First-principles data

1. KBaInBr4 in Pnma: r2SCAN+rVV10 unit cell volume (28 atoms) 997.9 Å³
2. SrH4N2 in I4_1/amd: optPBE-vdW unit cell volume 333.9 Å³, number of formula units Z 4
3. Hf2Ag in I4/mmm: DFT-PBEsol unit cell volume 119.0 Å³, number of formula units Z 2
4. Th2Pd in I4/mcm: DFT-PBEsol unit cell volume (Z = 4) 305.8 Å³, volume per atom 25.48 Å³